Simulation summary

- Al1 H2 Li1 (space group C2/c): r2SCAN meta-GGA cell volume V 225.0 Å³, number of atoms in the cell 16
- wolframite-type FeWO4: optB88-vdW cell volume V 133.2 Å³, number of atoms in the cell 12, volume per atom 11.10 Å³
- cubic BaTiO3 (space group Pm-3m): DFT (PBE) cell volume V (5 atoms) 65.31 Å³, volume per atom 13.06 Å³
- N2 Sb1 U2 (space group P-3m1): DFT (PBEsol) cell volume V 89.96 Å³, number of atoms in the cell 5, volume per atom 17.99 Å³
- Ba1 Ga2 Se2 Te2 (space group Cccm): PET-OMAD-S (machine-learned potential) cell volume V (Z = 4) 881.0 Å³
- Ca1 Gd1 S1 Se1 (space group P4mm): HISS (remark: not the ground state) cell volume V (8 atoms) 188.9 Å³
- Ba1 Fe1 O6 Rh1 (space group P312): BLYP (remark: doubtful) cell volume V 134.2 Å³, number of atoms in the cell 9, volume per atom 14.91 Å³
- Cu1 P2 Rb1 Ti1 (space group P-4m2): MACE-MPA-0 (machine-learned potential) cell volume V 129.4 Å³, number of formula units Z 1
- Ba1 H1 I1 S1 (space group P63mc): r2SCAN+rVV10 cell volume V (8 atoms) 265.0 Å³
- cubic K2PtBr6 (space group Fm-3m): DFT-LDA cell volume V (Z = 4) 988.1 Å³
- Cs3TlBi2 (space group Ibam): r2SCAN+rVV10 cell volume V 1177 Å³, number of formula units Z 4
- Al1 Nb1 W2 (space group P4/mmm): r2SCAN+SOC cell volume V (Z = 1) 64.36 Å³, volume per atom 16.09 Å³
- Al1 Ga2 N3 (space group R3): PET-OMat-S+D3(BJ) (machine-learned potential) cell volume V (hexagonal axes, Z = 6) 400.8 Å³, volume per atom 11.13 Å³
- YScAl2N4 (space group Pmmm): r2SCAN+rVV10 cell volume V (8 atoms) 87.91 Å³
- Al1 Nb1 Rh2 (space group Fm-3m): DFT-LDA cell volume V 230.2 Å³, number of atoms in the cell 16
- Ni12 Si7 Ta2 (space group P-3): MACE-MPA-0 (machine-learned potential) cell volume V (21 atoms) 253.0 Å³
- Ag2 S3 Se1 Sn1 Zn1 (space group Cm): PET-OMAD-S+D3(BJ) (machine-learned potential) cell volume V (Z = 2) 355.8 Å³
- Cu2 Ti1 (space group Cmcm): HSE06 hybrid DFT cell volume V 159.4 Å³, number of formula units Z 4
- Zr4CN3 (space group Pmmm): DFT (PBEsol) cell volume V 96.22 Å³, number of formula units Z 1
- Ta6 W1 Zr1 (space group Pm-3): EAM (force field) cell volume V (8 atoms) 151.1 Å³, volume per atom 18.89 Å³
- S (space group P3221): PET-OMat-S (machine-learned potential) cell volume V (3 atoms) 103.5 Å³, volume per atom 34.50 Å³
- Hf1 Se2 (space group R-3m): r2SCAN+rVV10 cell volume V (hexagonal axes, 9 atoms) 249.7 Å³
- Mg3ZnSe2Te2 (space group Amm2): DFT (PBEsol) cell volume V (16 atoms) 454.7 Å³
- Cs1 Mn2 O3 Rb1 (space group Pnma): PBE+U cell volume V 684.3 Å³, number of atoms in the cell 28
- Mg1 Zn1 (space group P-6m2): PET-MAD-S 1.6 (machine-learned potential) cell volume V 36.00 Å³, number of formula units Z 1
- Nb4 Se3 (space group R-3m): DFT (PBE) cell volume V (hexagonal axes) 397.6 Å³, number of atoms in the cell 21
- Al1 Sb1 Se1 Si1 (space group P3m1): r2SCAN+D4 cell volume V (Z = 1) 109.0 Å³, volume per atom 27.25 Å³
- Ca3Ru4Ge4 (space group I-43m): r2SCAN meta-GGA cell volume V (22 atoms) 431.9 Å³
- Ni3 S6 V2 (space group R-3): r2SCAN meta-GGA cell volume V (hexagonal axes) 505.6 Å³, number of formula units Z 3
- O3 Se1 Zn1 (space group Pnma): DFT-LDA cell volume V (20 atoms) 213.9 Å³, volume per atom 10.70 Å³
- Bi1 Br8 Hg2 Tl1 (space group P-1): r2SCAN+rVV10 cell volume V (12 atoms) 404.9 Å³
- La1 Se6 Y3 (space group Fdd2): r2SCAN meta-GGA cell volume V (Z = 8) 2434 Å³